First-principles data

Cu3Si (3 1 1) (Pm-3m), 9.7 Å thick / GGA-PBEsol / surface energy γ 1.64 J/m2
Ti2O3 (Immm), (101) surface, ending in Ti over O / r2SCAN+U / surface energy γ 1.29 J/m2
Bi2PdAuO6 (P21/c) / r²SCAN / calculated energy gap 0.39 eV
Zn3BeS4 (R3m) / r2SCAN+rVV10 / theoretical density 3.82 g/cm3 / energy above the convex hull of competing phases 35 meV atom⁻¹ / E_coh 3.65 eV/atom
Ba2MgH6 (Fm-3m), (111) surface, 13.8 Å film / TASK / surface ionization potential (IP) 3.97 eV
YPdAl (Pnma) / r²SCAN / shear modulus G 32.2 GPa / Young's modulus 87.4 GPa / Poisson's ratio 0.36 / theoretical density 6.21 g/cm3 / bulk modulus 103 GPa / universal anisotropy 0.90
TiAl3(112)/BaH2(100) interface / r2SCAN+rVV10 with HSE06 band edges (remark: this method failed a lab check: a barrier's change between two metals on one substrate) / Schottky barrier height for electrons 1.36 eV / Schottky barrier height for holes 2.53 eV
Rb2V2BrCl5 (Amm2) / r²SCAN (remark: not the ground state; doubtful: the run may have ended in a false, metastable or unconverged electronic or spin state) / theoretical density 3.392 g/cm3 / nearest-neighbor distance averaged over all atoms 2.687 angstrom / a-axis length 5.760 angstrom / lattice parameter b 7.164 angstrom / c-axis length 12.57 angstrom / average bond length from Br to its 2 closest atoms 2.607 angstrom
C2H4N6O2 (C2/c) / r2SCAN+rVV10 / formation enthalpy 0.00 eV/atom
L10 PtZn (P4/mmm) / PBEsol + spin-orbit coupling / intraband plasma frequency Ωp 7.1 eV / rms Fermi velocity √⟨v_F²⟩ 1.10 ×10⁶ m/s / sum of the spin-up and spin-down DOS at the Fermi energy 0.22 per eV per atom / EPC constant λ 0.15 / λtr 0.16 / phonon energy at which the cumulative transport electron-phonon coupling reaches half its total 12 meV
Pt5AlSi (1 1 3) (P4/mmm) / r²SCAN / surface energy γ 1.88 J/m2
NiFeCrS4 (Imma) / r2SCANh / energy gap at the r²SCANh level 0.99 eV / r²SCANh direct–fundamental gap difference 0.23 eV